magnesium impurity on the gallium site at the ErAs(001)-on-GaAs(001) interface, arsenic-terminated, sheet concentration of 1.56×10¹⁴ atoms/cm² by HSE06 (remark: the Fermi level reaches a band edge; an idealized interface; the same calculation in r2SCAN failed its lab check on Si and Ge) -> electron barrier height 1.35 eV, φB,p 0.00 eV
Si (110) contacted by Pt₅Ga₃ by r2SCAN with HSE06 band edges (remark: this method failed its lab check) -> n-type Schottky barrier height 0.71 eV, p-type Schottky barrier height 0.41 eV
BeTe (001) contacted by Zn by r2SCAN with HSE06 band edges (remark: this method failed a lab check: a barrier's change between two contacts on one III–V crystal; this method failed a lab check: a barrier's change between two nitrides or other such compounds on Si or Ge) -> n-type Schottky barrier height 1.60 eV, p-type Schottky barrier height 0.81 eV
I4/mcm Ta2Ni(211) on Pnma SnSe(100) by r2SCAN+rVV10 with HSE06 band edges (remark: this method failed a lab check: a barrier's change between two metals on one substrate) -> n-type Schottky barrier height 0.07 eV, p-type Schottky barrier height 0.91 eV